Er2Pd2Pb (P4/mbm) was studied in r2SCAN, where its unscreened plasma energy of free electrons equals 4.50 eV, its least unscreened plasma energy over polarisations equals 3.77 eV, its lowest plasmon equals 13.32 eV, its plasmonic quality −ε1/ε2 at 633 nm equals 0.03, its sunlight absorbed by an opaque piece equals 40 % and its daylight through a 10 nm film equals 25 %. amorphous Ge16In12Te72 was studied in r2SCAN+rVV10 (remark: a learned potential made the glass), where its density equals 5.577 g/cm³, its Young's modulus equals 20.698 GPa, its mean coordination equals 2.847, its mean bond length equals 2.780 Å and its formation energy equals -0.044 eV/atom.